Computed values

compound; symmetry; functional; isochoric molar heat capacity at 50 K [J/(mol K)]; isochoric molar heat capacity at 100 K [J/(mol K)]; isochoric molar heat capacity at 200 K [J/(mol K)]; isochoric molar heat capacity at 298 K [J/(mol K)]; isochoric molar heat capacity at 600 K [J/(mol K)]; isochoric molar heat capacity at 1000 K [J/(mol K)]
O11 Te4 Y2; C2/c, no. 15; DFT-r2SCAN; 66; 162; 275; 333; 394; 413